| Compound | Symmetry | Theory | Result |
|---|---|---|---|
| CeNiGe | Pnma, no. 62 | r²SCAN | conventional cell volume (Z = 4) 224.0 Å³ |
| RbLiH₂BrCl₃ | P1, no. 1 | GGA-PBEsol | unit cell volume (8 atoms) 187.5 Å³; volume per atom 23.43 Å³ |
| Nb₂O₅ | I4̄m2, no. 119 | r²SCAN | unit cell volume (28 atoms) 389.8 Å³; volume per atom 13.92 Å³ |
| W₃Mo₂Cl₁₅ | C2/m, no. 12 | r2SCAN+U+rVV10 | cell volume V 1931 Å³; number of formula units Z 4 |